compound & symmetry & functional & formation enthalpy [eV/atom] \\
\hline
Mg6Pt5Ag & P2/m, #10 & DFT-r2SCAN & -0.8 \\
La2AgBiS5 & Pnma, #62 & DFT-r2SCAN & -1.6 \\